DFT results

Compound	Space group	System	Method	Formation energy without structural relaxation [eV]	ΔM_net [Bohr magnetons]
orthorhombic PtSi	Pnma	neutral Pt vacancy, Pt-rich	DFT (r2SCAN)	2.54	0.0